DFT results

[hybrid DFT (HSE06)] MgMo2O4 [Fd-3m, no. 227]: calculated energy gap = 2.71 eV
[DFT (PBEsol)] As4AuBa4Cu3 [Imm2, no. 44]: cell volume per atom = 25.1 Å³/atom